At the HSE06 level, rhombohedral BiSnAu [R-3m, rhombohedral] (remark: doubtful: it includes the strain energy of another functional's geometry) shows an energy relative to the I4mm structure of -26.39 meV/atom.